DFT results

crystal; symmetry; theory; r2SCAN gap without the coupling [eV]
Sn(HF2)F3; C2/c; r²SCAN; 5.06